Computed values

monoclinic ordered Hf0.25Ti0.75Si (space group Pm) by MACE-MPA-0 (machine-learned potential) → volume of the unit cell (16 atoms) 245.9 Å³, volume per atom 15.37 Å³
HfZrSi2 (space group Amm2) by r²SCAN+rVV10 → unit cell volume 137.0 Å³, number of atoms in the cell 8
Zr3HfSe2Te6 (space group P2/m) by r²SCAN+rVV10 → unit cell volume 359.8 Å³, number of formula units Z 1, volume per atom 29.98 Å³
trigonal CdHgO6Zn4 (space group P3m1) by HSE06 → volume of the conventional unit cell (Z = 1) 163.0 Å³
tetragonal Ga2Nb3 (space group P4/mbm) by r2SCAN → conventional cell volume 167.4 Å³, number of atoms in the cell 10, volume per atom 16.74 Å³
cubic AuIn (space group Fm-3m) by PET-OMat-S (machine-learned potential) → unit cell volume (Z = 4) 191.4 Å³
rhombohedral Hg2Se4TeZn3 (space group R3m) by Hartree-Fock → cell volume V (hexagonal axes) 870.6 Å³, number of atoms in the cell 30
B1 FNa by r2SCAN → conventional cell volume 96.71 Å³, number of formula units Z 4, volume per atom 12.09 Å³
orthorhombic AsCo2 (space group Amm2) by r2SCAN → conventional cell volume (Z = 6) 218.0 Å³, volume per atom 12.11 Å³
PdPt2Ni9 (space group P4/mmm) by PET-OMat-S (machine-learned potential) → unit-cell volume (12 atoms) 144.9 Å³
cubic ordered MgTe0.25Se0.75 (space group P-43m) by r²SCAN+rVV10 → conventional cell volume (8 atoms) 221.5 Å³
Ag6InSn (space group P4/mmm) by MACE-MPA-0 (machine-learned potential) → volume of the conventional unit cell (Z = 1) 154.2 Å³